Computed values

Formula & Symmetry & Method & Result \\
\hline
orthorhombic intermetallic Sr6Rh2Sn & Immm & r2SCAN & 4d orbital population per Rh atom (occupied states) 8.9; E_F-referenced center of mass of the occupied Rh 4d partial DOS -1.71 eV; 5s orbital population per Sn atom (occupied states) 1.8; E_F-referenced center of mass of the occupied Sn 5s partial DOS -6.86 eV; 5p orbital population per Sn atom (occupied states) 4.2; E_F-referenced center of mass of the occupied Sn 5p partial DOS -1.37 eV \\
C10H8Br4CdN2 & P21/c & r2SCAN+rVV10 & 2p orbital population per N atom (occupied states) 3.6; DOS-weighted average of E − E_VBM over occupied N 2p states -4.30 eV; 1s orbital population per H atom (occupied states) 0.7; DOS-weighted average of E − E_VBM over occupied H 1s states -6.01 eV; 4d orbital population per Cd atom (occupied states) 10; DOS-weighted average of E − E_VBM over occupied Cd 4d states -6.78 eV \\